{"formula": "MgHfN2", "sg": "R-3m, #166", "xc": "r2SCAN", "unit cell volume (hexagonal axes, 12 atoms) [Å³]": 134.5}
{"formula": "PrB2C2", "sg": "P4/mbm, #127", "xc": "r2SCAN", "unit cell volume (10 atoms) [Å³]": 113.2}
{"formula": "Sr2OTe", "sg": "P4/nmm, #129", "xc": "HSE06", "unit cell volume [Å³]": 218.2, "number of atoms in the cell": 8}
{"formula": "Ni5CuIn4", "sg": "P4/mmm, #123", "xc": "r2SCAN", "unit cell volume (Z = 1) [Å³]": 142.9, "volume per atom [Å³]": 14.29}
{"formula": "Ca2N", "sg": "R-3m, #166", "xc": "PBEsol", "unit cell volume (hexagonal axes) [Å³]": 209.8, "number of formula units Z": 3}
{"formula": "HfPdAgSi2", "sg": "I-4m2, #119", "xc": "r2SCAN", "unit cell volume (10 atoms) [Å³]": 161.0, "volume per atom [Å³]": 16.10}
{"formula": "KLiTe", "sg": "P63/mmc, #194", "xc": "PET-OMAD-S (machine-learned potential)", "unit cell volume (6 atoms) [Å³]": 181.4, "volume per atom [Å³]": 30.23}
{"formula": "AlSb", "sg": "F-43m, #216", "xc": "PBE+SOC", "unit cell volume [Å³]": 242.2, "number of formula units Z": 4}
{"formula": "VWO5", "sg": "I4mm, #107", "xc": "SevenNet-l3i5 (machine-learned potential)", "unit cell volume (14 atoms) [Å³]": 246.4}
{"formula": "ScGaNb2O8", "sg": "P-1, #2", "xc": "PBEsol", "unit cell volume (24 atoms) [Å³]": 265.5}
{"formula": "PrB4", "sg": "P4/mbm", "xc": "MACE-MPA-0 (machine-learned potential)", "unit cell volume (20 atoms) [Å³]": 219.3}
{"formula": "Mg2CdHg3Te6", "sg": "C2, #5", "xc": "r2SCAN", "unit cell volume (Z = 2) [Å³]": 836.9}
{"formula": "SiSn", "sg": "F-43m", "xc": "PBE", "unit cell volume [Å³]": 225.7, "number of formula units Z": 4}
{"formula": "NaY2S3", "sg": "P63/mmc, #194", "xc": "r2SCAN", "unit cell volume [Å³]": 268.3, "number of formula units Z": 2}
{"formula": "Cu4O5", "sg": "C2/c", "xc": "r2SCAN", "unit cell volume [Å³]": 382.3, "number of atoms in the cell": 36, "volume per atom [Å³]": 10.62}
{"formula": "KPdIO5", "sg": "Imma, #74", "xc": "r²SCAN+rVV10", "unit cell volume [Å³]": 447.7, "number of formula units Z": 4}